Computed values

When a vacant tungsten site in Ba₃SrZn₂W₂O₁₂ (space group R3m, #160) (Wyckoff position 3a (0, 0, 0.87)) is calculated with r2SCAN with HSE06 band edges, the (+3/+2) CTL above the VBM is 1.59 eV, the (+3/+2) CTL below the CBM is 2.89 eV, the (−1/−2) CTL above the VBM is 2.15 eV and the (−1/−2) CTL below the CBM is 2.33 eV. When HfTi₄Ir (space group C2/m, #12) is calculated with r²SCAN, the DOS at the Fermi level (SOC included) is 0.82 per eV per atom and the cohesive energy with SOC is 5.58 eV/atom. We ran r2SCAN with HSE06 band edges on chlorine replacing oxygen in scheelite LaNbO₄ (remark: further charges may be stable) and found that its ZPL (h⁺ capture at q = 0) is 4.10 eV, its dFC (hole capture, initial charge state 0) is 0.99 eV, its average phonon energy for hole capture in charge state 0 is 69 meV, its Huang–Rhys factor (lower bound) for hole capture in the 0 charge state is 14.4 and its emission peak energy for radiative hole capture in charge state 0 is 3.11 eV. We ran r²SCAN on the CaTi₂F₁₀(001) surface (space group C2/m, #12) (remark: may be polar) and found that its surface energy per unit area is 0.56 J/m^2.